Computed values

At the r²SCAN+U level, Ir4EuB4 [P42/n] shows an average spin moment per Eu atom including induced moments of 6.98 μB.

At the r²SCAN+U level, KNi2(SeO4)2(OH)·H2O [Cm] shows an average spin moment per Ni atom including induced moments of 2 μB.

At the r²SCAN+rVV10 level, CrPTeS3 [C2/m] shows an average spin moment per Cr atom including induced moments of 3 μB.

At the r²SCAN+U level, Fe2EuBr8 [C2/m] shows an average spin moment per Eu atom including induced moments of 6.91 μB and an average spin moment per Fe atom including induced moments of 4.94 μB.

At the r2SCAN level, NiTeSe2 [R-3m] shows an average spin moment per Ni atom including induced moments of 0.82 μB.

At the r²SCAN+U level, MnSbPoO6 [Cc] shows an average spin moment per Mn atom including induced moments of 4 μB.

According to r²SCAN+rVV10, GdO2H2I [P21/m] has an average spin moment per Gd atom including induced moments of 7 μB.

According to r2SCAN, HfNiSr2S5 [Cmc21] has an average spin moment per Ni atom including induced moments of 1.82 μB.